Computed values

- KLi<sub>2</sub>CuO<sub>2</sub> (space group I4/mmm): DFT (PBEsol) unit cell volume 152.6 Å³, number of atoms in the cell 12
- Sc<sub>3</sub>C<sub>2</sub>I (space group P-3m1): DFT (PBEsol) unit cell volume (Z = 1) 99.03 Å³